Compound; Symmetry; Theory; Result
Sr3Ni; P6322; r2SCAN; volume of the conventional unit cell (8 atoms) 329.1 Å³
TaNb4Sb4; No. 87; r2SCAN; "volume of the conventional unit cell 384.7 Å³; number of atoms in the cell 18"
Ba6Sr16Ca7; No. 139; r2SCAN; "volume of the conventional unit cell 3394 Å³; number of formula units Z 2"
B2 ScCd; No. 221; PBE+rVV10L; "volume of the conventional unit cell 43.72 Å³; number of atoms in the cell 2; volume per atom 21.86 Å³"
TiNb4C4; C2/m; r2SCAN; "volume of the conventional unit cell (36 atoms) 436.0 Å³; volume per atom 12.11 Å³"
NaMn2FeO6; No. 26; r2SCAN; volume of the conventional unit cell (20 atoms) 185.8 Å³
CoCu2; No. 12; PBEsol; "volume of the conventional unit cell (Z = 4) 132.3 Å³; volume per atom 11.02 Å³"
arsenopyrite-type RhSb2; -; optB86b-vdW; "volume of the conventional unit cell 266.3 Å³; number of formula units Z 4"
Hf4ZrC4; No. 12; r2SCAN; "volume of the conventional unit cell 252.7 Å³; number of atoms in the cell 18"
Ra2PdO3; No. 71; PBEsol; "volume of the conventional unit cell 219.3 Å³; number of formula units Z 2"
Mn2FeTaO6; No. 146; r2SCAN+U; "volume of the conventional unit cell (hexagonal axes, 30 atoms) 339.6 Å³; volume per atom 11.32 Å³"
Pd2Au; No. 71; r2SCAN; volume of the conventional unit cell (Z = 2) 94.62 Å³